Computed values

1. tetragonal HfTiMnPt in P4mm: DFT-r2SCAN ρ 12.69 g cm⁻³, mean NN distance 2.683 Å, lattice parameter a 3.181 Å, length of lattice vector c 6.160 Å, average distance from the Pt site to its 14 nearest neighbors 2.935 Å
2. barium tetragermanate-type BaSi4O9 in P321: DFT-r2SCAN ρ 3.98 g cm⁻³, energy relative to competing phases 30 meV per atom, cohesive energy 6.39 eV per atom
3. trigonal KW7N12 in P-31m: BEEF-vdW ρ 9.27 g cm⁻³, energy relative to competing phases 180 meV per atom, DOS at E_F 0.51 per eV per atom
4. monoclinic Rb4Fe3GaO8 in Cc: r2SCAN+U ρ 4.43 g cm⁻³, energy relative to competing phases 39 meV per atom
5. tetragonal Lu2BC2 in I4/mmm: DFT-PBEsol ρ 9.93 g cm⁻³, DOS at E_F 0.37 per eV per atom
6. triclinic La2NiTiO6 in P-1: DFT-r2SCAN ρ 6.57 g cm⁻³, energy relative to competing phases 14 meV per atom, cohesive energy 6.62 eV per atom
7. hexagonal Ho3Pt2Al4 in P-6: DFT-r2SCAN ρ 9.26 g cm⁻³, DOS at E_F 0.544 per eV per atom
8. rhombohedral LaCuO3: r2SCAN+U ρ 7.21 g cm⁻³, energy relative to competing phases 14 meV per atom